Crystal; Space group; Functional; Result
monoclinic C22H17N; C2; r2SCAN+rVV10; "second-order elastic constant C11 16.4 GPa; second-order elastic constant C12 8.6 GPa; second-order elastic constant C13 11.2 GPa; second-order elastic constant C22 17.8 GPa; second-order elastic constant C23 9.8 GPa; second-order elastic constant C33 15.9 GPa"
monoclinic W2MoAl8; C2/m; r2SCAN meta-GGA; "second-order elastic constant C44 139 GPa; second-order elastic constant C55 123 GPa; second-order elastic constant C66 140 GPa; second-order elastic constant C15 5.1 GPa; second-order elastic constant C25 -16.4 GPa; second-order elastic constant C35 -10.7 GPa"
trigonal UV2O6; P-31m; r2SCAN+U; "second-order elastic constant C11 303 GPa; second-order elastic constant C12 175 GPa; second-order elastic constant C13 169 GPa; second-order elastic constant C33 282 GPa; second-order elastic constant C44 105 GPa; second-order elastic constant C15 6.4 GPa"
monoclinic K3VO3S; P2_1/m; r2SCAN meta-GGA; "second-order elastic constant C11 28.1 GPa; second-order elastic constant C12 10.0 GPa; second-order elastic constant C13 17.2 GPa; second-order elastic constant C22 57.9 GPa; second-order elastic constant C23 21.3 GPa; second-order elastic constant C33 60.6 GPa"